Simulation summary

Be$_{4}$B (tetraberyllium boride) (No. 129) / PBEsol, at 300 K with vibrations, on the crystal relaxed again in that / cell volume (Z = 2): 79.40 Å³
RbCaAs (No. 129) / GGA-PBEsol / unit cell volume: 204.6 Å³ / number of formula units Z: 2 / volume per atom: 34.11 Å³
MgPb$_{2}$SSe$_{2}$ (No. 36) / BLYP (remark: doubtful: it relaxed to a cell whose proportions differ from the given one's by over 8%) / unit cell volume: 794.1 Å³ / number of formula units Z: 4
La$_{7}$Rh$_{17}$P$_{12}$ (No. 12) / r²SCAN / unit cell volume: 1207 Å³ / number of formula units Z: 2
BaTeS3 (Pnma) / r²SCAN+rVV10 / unit-cell volume: 564.4 Å³ / number of formula units Z: 4
L10 MgIn / GGA-PBE / unit cell volume: 47.06 Å³ / number of formula units Z: 1
Rb$_{2}$IrO$_{2}$F$_{4}$ (No. 12) / GGA-PBEsol / conventional cell volume: 295.4 Å³ / number of atoms in the cell: 18
Y$_{4}$V$_{3}$SnO$_{14}$ (No. 166) / PBE+U / cell volume (hexagonal axes, Z = 3): 797.9 Å³ / volume per atom: 12.09 Å³
CdZnS$_{2}$ (No. 31) / Stillinger-Weber (force field) / cell volume V: 177.6 Å³ / number of formula units Z: 2 / volume per atom: 22.20 Å³
hexagonal dichromium nitride / GGA-PBEsol / volume of the unit cell (9 atoms): 84.11 Å³ / volume per atom: 9.345 Å³
CrO$_{3}$ (chromium trioxide) (No. 129) / r²SCAN+rVV10 / unit cell volume (8 atoms): 104.0 Å³
H2TaNbS6 (R3) / DFT-LDA / unit cell volume (hexagonal axes, 30 atoms): 466.1 Å³ / volume per atom: 15.54 Å³
AlB$_{2}$N$_{2}$P (No. 44) / PET-MAD-S 1.6 (machine-learned potential) / conventional cell volume: 153.8 Å³ / number of atoms in the cell: 12
LaPd$_{3}$Pt$_{2}$ (No. 65) / r²SCAN / unit cell volume: 221.8 Å³ / number of formula units Z: 2
NdRh2BeB (F222, no. 22) / r²SCAN / unit cell volume: 623.2 Å³ / number of formula units Z: 8
Fe$_{2}$Ni$_{8}$Ir (No. 12) / r²SCAN / cell volume (Z = 2): 246.0 Å³